Calculated properties

crystal	space group	functional	remark	unit cell volume [Å³]	number of atoms in the cell	volume per atom [Å³]
Pt3Pd3Fe2	Fmmm	DFT-LDA	not the ground state	441.2	32	13.79